## NbP2 (C2/m), electrons
r2SCAN + SOC results
remark: The undoped crystal's own electrons and holes change the coefficient by 10 μV/K or more up to 10²⁰ per cm³ at 300 K, up to 10²⁰ at 600 K and up to 10²⁰ at 900 K, and the second set's often at heavier doping and lower temperature too. Those values, of which some even have their sign reversed, hang on the overlap, and on giving electrons and holes the same relaxation time. r2SCAN can close a real gap. HSE06 gives these bands no gap
thermoelectric power at 900 K and a carrier density of 1e+18 cm⁻³: -3 μV K⁻¹
thermoelectric power at 900 K and a carrier density of 1e+19 cm⁻³: -5 μV K⁻¹
thermoelectric power at 900 K and a carrier density of 1e+20 cm⁻³: -27 μV K⁻¹
thermoelectric power at 900 K and a carrier density of 1e+21 cm⁻³: -72 μV K⁻¹